Calculated properties

CuCdF4 [I4/mcm] by r2SCAN meta-GGA => constant-volume heat capacity at 50 K 27.6 J/(mol K), constant-volume heat capacity at 100 K 67.8 J/(mol K), constant-volume heat capacity at 200 K 112.2 J/(mol K), constant-volume heat capacity at 298 K 129.6 J/(mol K), constant-volume heat capacity at 600 K 144.0 J/(mol K), constant-volume heat capacity at 1000 K 147.6 J/(mol K)
AuSn4Se2S [P2/m] by r2SCAN+rVV10 => ΔE_hull 77 meV/atom, cohesive energy E_c 3.60 eV/atom, electronic density of states at the Fermi level N(E_F) 0.30 per eV per atom, band-structure Sommerfeld coefficient γ_band 5.68 mJ/(mol K²), mass density 7.33 g cm⁻³, formation energy per atom including spin-orbit coupling -0.323 eV/atom
cubic ScNi₂Pb [No. 225] by PBEsol+DMFT => γ 6.940 mJ/(mol K²)
orthorhombic SrAu₂In₄ [No. 65] by r2SCAN meta-GGA => ΔE_hull 79 meV/atom, cohesive energy E_c 3.04 eV/atom, electronic density of states at the Fermi level N(E_F) 0.31 per eV per atom, band-structure Sommerfeld coefficient γ_band 5.18 mJ/(mol K²), mass density 8.92 g cm⁻³, formation energy per atom including spin-orbit coupling -0.438 eV/atom
tetragonal SrRuP [No. 129], (001)-plane biaxial strain: -0.8% by PBEsol+DMFT => γ 4.338 mJ/(mol K²)
BaMg2As2 [C2/m] by r2SCAN meta-GGA => linear CTE α_avg (300 K) 12.27 ppm/°C, mean Gruneisen parameter ⟨γ⟩ (300 K) 1.270, heat capacity at 300 K under constant pressure 118.90 J/(mol K), standard entropy at 298.15 K 169.40 J/(mol K)
LiCr2AlSi2 [P4mm], double counting: fixed, bands: r2scan, kelvin: 600 by r2SCAN+DMFT at 600 K with a fixed double counting => magnetic-ion contribution to the states at the poorer edge of the DMFT gap (0 if there is no gap or a wide band sets it) 0.00 %, electronic heat capacity coefficient by DMFT 38.4 mJ/(mol K²)
LaPt2Ga [Pnma] by r2SCAN meta-GGA => ΔE_hull 0.0 meV/atom, cohesive energy E_c 5.65 eV/atom, electronic density of states at the Fermi level N(E_F) 0.54 per eV per atom, band-structure Sommerfeld coefficient γ_band 5.08 mJ/(mol K²), mass density 11.95 g cm⁻³, formation energy per atom including spin-orbit coupling -1.084 eV/atom
monoclinic ZnRuPt₃ [No. 10], periodic 1/1 multilayer by PBEsol+DMFT => γ 16.060 mJ/(mol K²)
ZnNiSi2O6 [C2/c] by harmonic phonons (r2SCAN+U, with PBEsol+U's Born charges) => upper limit over lower limit of the lowest-frequency gap in the r2SCAN+U phonon spectrum (set to 1 without a gap) 1.04, E_ZPE (r²SCAN+U) 87.5 meV/atom, r2SCAN+U vibrational entropy S_vib at 298 K 158 J/(mol K), phonon heat capacity at 298 K in the harmonic approximation (r2SCAN+U) 166 J/(mol K)
tetragonal MgPtNbO₆ [No. 102] by r2SCAN meta-GGA => ΔE_hull 88 meV/atom, cohesive energy E_c 5.39 eV/atom, electronic density of states at the Fermi level N(E_F) 0.27 per eV per atom, band-structure Sommerfeld coefficient γ_band 5.85 mJ/(mol K²), mass density 6.74 g cm⁻³, formation energy per atom including spin-orbit coupling -1.974 eV/atom
orthorhombic Sc₅Ge₂Se₂ [No. 64] by r2SCAN meta-GGA => ΔE_hull 75 meV/atom, cohesive energy E_c 4.94 eV/atom, electronic density of states at the Fermi level N(E_F) 0.59 per eV per atom, band-structure Sommerfeld coefficient γ_band 12.42 mJ/(mol K²), mass density 4.93 g cm⁻³
orthorhombic ScZr₃Ir₄ [No. 47] by r2SCAN meta-GGA => ΔE_hull 87 meV/atom, cohesive energy E_c 7.12 eV/atom, electronic density of states at the Fermi level N(E_F) 0.74 per eV per atom, band-structure Sommerfeld coefficient γ_band 13.92 mJ/(mol K²), mass density 12.92 g cm⁻³, formation energy per atom including spin-orbit coupling -0.910 eV/atom
monoclinic Co₃CuAl₂ [No. 8] by PBEsol+DMFT => γ 49.476 mJ/(mol K²)
orthorhombic La₃NiSn₂ [No. 62] by r2SCAN meta-GGA => ΔE_hull 24 meV/atom, cohesive energy E_c 4.59 eV/atom, electronic density of states at the Fermi level N(E_F) 0.37 per eV per atom, band-structure Sommerfeld coefficient γ_band 5.22 mJ/(mol K²), mass density 6.59 g cm⁻³, formation energy per atom including spin-orbit coupling -0.762 eV/atom
Nb₂SnC MAX phase [No. 194] by r2SCAN meta-GGA => specific heat capacity at 300 K 0.275 J g⁻¹ K⁻¹, electronic contribution to the heat capacity 1.2 J/(mol K)